Simulation summary

Formula  Space group  Functional  Vibrational free energy (50 K) [meV/atom]  Vibrational free energy (100 K) [meV/atom]  Vibrational free energy (200 K) [meV/atom]  Vibrational free energy (298 K) [meV/atom]  Vibrational free energy (600 K) [meV/atom]  Vibrational free energy (1000 K) [meV/atom]
Ba3Al2Sn2  Immm, orthorhombic  r2SCAN meta-GGA  21  14  -15  -55  -221  -500
MgSnF6  R-3, rhombohedral  r2SCAN meta-GGA  56  54  43  24  -74  -261
Bi3O4F  P2/c, monoclinic  r2SCAN meta-GGA  45  41  23  -5  -128  -349
AsPO5  P212121, orthorhombic  r2SCAN meta-GGA  98  98  93  83  22  -110
KVP2S7  C2, monoclinic  r2SCAN meta-GGA  46  42  25  -1  -121  -337
Ca4Nb2O9  P21/c  r2SCAN meta-GGA  62  61  52  35  -53  -227
SrPS4  P-1  r2SCAN+rVV10  45  41  24  -3  -124  -342
BaGeOF4  Pbcm  r2SCAN meta-GGA  57  54  42  22  -78  -267